DFT results

| Crystal | Method | RPA ferromagnetic stabilization energy [meV per magnetic atom] | J_RPA for the M–X–M superexchange path [meV] |
|---|---|---|---|
| rhombohedral lanthanum chromite | the RPA on the spins' coupling (on r²SCAN+U's orbitals) | -69 | -11.6 |